Simulation summary

orthorhombic lanthanum gallate (space group Pnma), migration of the O vacancy, ion charge: -2, path: the easiest that leads in all three directions; r2SCAN on a learned potential's paths; activation energy for migration in all three dimensions: 0.39 eV
InGaO<sub>3</sub> II, migration of the O vacancy, ion charge: -2, path: the easiest that leads in all three directions; r2SCAN on a learned potential's paths; activation energy for migration in all three dimensions: 1.42 eV